[r²SCAN+U] NiO [Fm-3m], temperature: 300: Γ_4ph/Γ_total of heat-carrying phonons at 300 K (r2SCAN+U, BTE) = 9.0 %, mean free path at which the normalized cumulative κph reaches 0.5 at 300 K in r²SCAN+U BTE calculations = 161.1 nm, increase in κL for isotopically pure versus natural material at 300 K in r2SCAN+U = 4.0 %
[r²SCAN+U] Cu2Mg3(AsO4)4 [P1]: Γ_4ph/Γ_total of heat-carrying phonons at 300 K (r2SCAN+U, BTE) = 14.8 %